First-principles data

| compound | space group | theory | cell volume [Å³] | number of formula units Z |
|---|---|---|---|---|
| La2Y3Sn2 | C2/m, no. 12 | DFT (r2SCAN) | 464.9 | 2 |